Calculated properties

When magnesiochromite (magnesium chromite) is calculated with DFT-HSE06 (remark: without scattering by spins), the a-axis lattice thermal conductivity at 300 K (BTE, HSE06) is 60.43 W/m·K, the lattice thermal conductivity along the b axis at 300 K from the Boltzmann transport equation with HSE06 is 60.43 W/m·K, the BTE-predicted c-direction phonon thermal conductivity κph at 300 K in HSE06 is 60.43 W/m·K, the isotopically pure mean κL at 300 K (HSE06, BTE) is 61.61 W/m·K and the phonon thermal conductivity in the direction of highest conductivity at 300 K from HSE06 Boltzmann transport calculations is 60.43 W/m·K.

We ran DFT-HSE06 on indium aluminum antimonide (In2AlSb3) in I-4m2, #119 and found that its a-axis lattice thermal conductivity at 300 K (BTE, HSE06) is 15.50 W/m·K, its lattice thermal conductivity along the b axis at 300 K from the Boltzmann transport equation with HSE06 is 15.50 W/m·K, its BTE-predicted c-direction phonon thermal conductivity κph at 300 K in HSE06 is 9.57 W/m·K, its phonon MFP at 50% of cumulative κL at 300 K from the HSE06 Boltzmann transport equation is 320.8 nm, its isotopically pure mean κL at 300 K (HSE06, BTE) is 13.61 W/m·K and its fractional four-phonon scattering rate Γ4/Γ_tot of heat-carrying phonons at 300 K from the HSE06 Boltzmann transport equation (BTE) is 16.1 %.